DFT results

crystal & space group & case & functional & remark & result \\
\hline
Y4PdPSe2 & P2/m & - & r2SCAN meta-GGA & - & unscreened intraband plasma energy 2.64 eV; smallest principal value of unscreened ħω_p 1.99 eV; energy of the lowest-lying plasmon 15.55 eV; opaque-surface solar absorptance α_sol 58 %; visible transmittance T_vis at a film thickness of 10 nm 55 %; spectral width of the hyperbolic regime 0.00 eV \\
trigonal Sr6N3I2Cl & P-3m1, No. 164 & - & r2SCAN+rVV10 & - & B/G 1.62; vl 4.44 km/s; shear-wave speed cs 2.58 km/s; average sound velocity 2.87 km/s; Debye temperature 291 K; κph,min 0.62 W/m-K \\
Li2CrO3 & C2/m & - & r2SCAN+U & - & bulk elastic modulus 123 GPa \\
monoclinic HfAgRbSeS2 & P21/m, No. 11 & - & HSE06 hybrid DFT & - & calculated direct band gap 1.89 eV; calculated band gap in the presence of spin-orbit coupling 1.79 eV; calculated smallest direct gap including spin–orbit coupling (SOC) 1.88 eV \\
trigonal Fe2Si (iron silicide) & P-3m1, No. 164 & As at infinite dilution & r2SCAN meta-GGA & it replaces Si & ΔH_sol at saturation 1.18 eV; misfit volume ΔV 3.4 Å³ per solute atom \\
cubic La3Sb5O12 & I-43m, No. 217 & - & r2SCAN meta-GGA & - & isochoric specific heat capacity (298 K) 0.338 J g⁻¹ K⁻¹ \\
orthorhombic Y-Pb compound YPb2 & Cmcm, No. 63 & (100)-plane biaxial strain: +1.5%, cell clamped out of plane & DFT (PBEsol) & - & lowest q = 0 optical phonon frequency ν_opt (minus sign if imaginary) 32.06 cm^-1 \\
orthorhombic HfP2S6 & Fdd2, No. 43 & - & r2SCAN+rVV10 & - & formation energy from the elements -0.8 eV per atom \\
triclinic C14H9ClN2O2S & P-1, No. 2 & - & r2SCAN+rVV10 & - & elastic constant C45 2.5 GPa; elastic constant C46 -1.2 GPa; elastic constant C56 -2.0 GPa \\
cubic Ba2GdFeO6 (barium gadolinium iron oxide) & Fm-3m, No. 225 & - & r2SCAN+U & - & cell volume per atom 14 Å³/atom \\
orthorhombic Y3Co2Si7 (yttrium cobalt silicide) & Amm2, No. 38 & - & r2SCAN meta-GGA & - & 4d-projected local density of states at the Fermi level per eV per yttrium atom 0.50; 3d-projected local density of states at the Fermi level per eV per cobalt atom 0.80; 3p-projected local density of states at the Fermi level per eV per silicon atom 0.25 \\
orthorhombic La2ZnSi3 (lanthanum zinc silicide) & Fmmm, No. 69 & - & r2SCAN meta-GGA & - & cell volume per atom 22 Å³/atom \\
trigonal Mo3Au2N2 (molybdenum gold nitride) & P-3m1, No. 164 & - & r2SCAN meta-GGA & - & shear modulus G 67 GPa; E 183 GPa \\
tetragonal Co4Nb2Ta2Si3Ge & I-42m, No. 121 & - & HSE06 hybrid DFT & - & calculated VBM–CBM gap 1.8 eV \\
1T-TaSe2 & - & - & r2SCAN+rVV10 & - & phonon contribution to the Helmholtz free energy (T = 50 K) 28 meV per atom; phonon contribution to the Helmholtz free energy (T = 100 K) 24 meV per atom; phonon contribution to the Helmholtz free energy (T = 200 K) 4 meV per atom; phonon contribution to the Helmholtz free energy (T = 298 K) -28 meV per atom; phonon contribution to the Helmholtz free energy (T = 600 K) -168 meV per atom; phonon contribution to the Helmholtz free energy (T = 1000 K) -413 meV per atom \\
monoclinic Bi2Se3O9 & P21/c, No. 14 & p-type conduction & r2SCAN + SOC & The holes are so heavy that they may hop rather than move in bands, which the calculation assumes & maximum power factor divided by relaxation time at 300 K 3.0 ×10¹⁰ W/(m K² s); maximum power factor divided by relaxation time at 600 K 3.4 ×10¹⁰ W/(m K² s); maximum power factor divided by relaxation time at 900 K 4.3 ×10¹⁰ W/(m K² s) \\
monoclinic Cs4Mg3Hg3Te8 (cesium magnesium mercury telluride) & C2, No. 5 & - & r2SCAN+rVV10 & - & cell volume per atom 38 Å³/atom \\
CrSiTe3 & R-3 & - & r2SCAN+rVV10 & - & exfoliation energy 17.5 meV Å⁻²; exfoliation energy per atom 70 meV per atom; monolayer ionization potential 5.22 eV \\
melt-quenched amorphous Ge31Sb18Se17Te34 & - & - & r2SCAN with HSE06's shift & a learned potential made the glass & refractive index n at λ = 1550 nm 4.601 \\
rhombohedral MgCu2Zn2O5 (magnesium copper zinc oxide) & R3m, No. 160 & - & r2SCAN meta-GGA & - & lowest q = 0 optical phonon frequency ν_opt (minus sign if imaginary) 52.85 cm^-1 \\
CaGa2O4 & P21/c & Mg on Ga's site, site 4e at 0.24 0.06 0.37 & HSE06 hybrid DFT & - & (2+/+) CTL above the VBM 0.69 eV; (2+/+) CTL below the CBM 4.20 eV; (+/−) CTL above the VBM 1.15 eV; (+/−) CTL below the CBM 3.74 eV \\
monoclinic Ta-Fe-Os-Ru compound Ta12FeOsRu2 & Cm, No. 8 & - & MACE-MPA-0 (machine-learned potential) & - & polycrystalline transverse sound velocity 2.212 km/s; Debye temperature from elastic constants 289.1 K \\
KAuO2 & Pmmm & electrons & HSE06 + SOC & - & thermopower S with 1e+18 carriers/cm³ at 600 K -651 uV/K; thermopower S with 1e+19 carriers/cm³ at 600 K -454 uV/K; thermopower S with 1e+20 carriers/cm³ at 600 K -261 uV/K; thermopower S with 1e+21 carriers/cm³ at 600 K -110 uV/K \\
trigonal BeF2 (10-10)/rhombohedral InGaZnO4 (11-20) interface & - & - & r2SCAN+rVV10 & - & interface separation energy 1.17 J/m2; d_min (film–substrate) 1.58 angstrom; interface dipole barrier 1.55 eV \\
Ni2Pt8Cu & C2/m & - & r2SCAN meta-GGA & - & number of electrons in occupied 3d states per Ni atom 8.7; occupied Ni 3d band center relative to the Fermi level -2.25 eV; number of electrons in occupied 5d states per Pt atom 9.0; occupied Pt 5d band center relative to the Fermi level -3.49 eV; number of electrons in occupied 3d states per Cu atom 9.7; occupied Cu 3d band center relative to the Fermi level -2.32 eV \\
Mn6C2N & P-31m & - & r2SCAN meta-GGA & - & net magnetization 1.96 T; spin polarisation at the Fermi level -38 % \\
Sc2MgO & R-3m & - & r2SCAN meta-GGA & - & number of electrons in occupied 3d states per Sc atom 1.9; occupied Sc 3d band center relative to the Fermi level -1.75 eV; number of electrons in occupied 2p states per O atom 4.9; occupied O 2p band center relative to the Fermi level -6.76 eV \\
monoclinic BaBOF3 & P21/c, No. 14 & - & r2SCAN meta-GGA & - & EFG tensor eigenvalue Vzz for Ba 7.18 ×10²¹ V/m²; EFG asymmetry parameter η at the Ba site 0.29; modulus of the barium nuclear quadrupole coupling e²Qq/h 41.0 MHz; highest Ba NQR frequency 20.8 MHz; EFG tensor eigenvalue Vzz for B -1.12 ×10²¹ V/m²; EFG asymmetry parameter η at the B site 0.72 \\
ZnInGaTeSe3 & P1 & holes & r2SCAN + SOC & - & thermopower S with 1e+18 carriers/cm³ at 300 K 441 uV/K; thermopower S with 1e+19 carriers/cm³ at 300 K 255 uV/K; thermopower S with 1e+20 carriers/cm³ at 300 K 119 uV/K; thermopower S with 1e+21 carriers/cm³ at 300 K 56 uV/K \\
rhombohedral KH3Cl4 & R-3c, No. 167 & - & r2SCAN meta-GGA & - & phonon contribution to the Helmholtz free energy (T = 50 K) 87 meV per atom; phonon contribution to the Helmholtz free energy (T = 100 K) 81 meV per atom; phonon contribution to the Helmholtz free energy (T = 200 K) 61 meV per atom; phonon contribution to the Helmholtz free energy (T = 298 K) 32 meV per atom; phonon contribution to the Helmholtz free energy (T = 600 K) -92 meV per atom; phonon contribution to the Helmholtz free energy (T = 1000 K) -307 meV per atom \\
hexagonal SrAuSi (strontium gold silicide) & P63/mmc, No. 194 & - & r2SCAN meta-GGA & - & cell volume per atom 25 Å³/atom \\
tetragonal Li2TlGaS4 (lithium thallium gallium sulfide) & I-4, No. 82 & - & DFT (PBEsol) & - & formation energy from the elements -0.9 eV per atom \\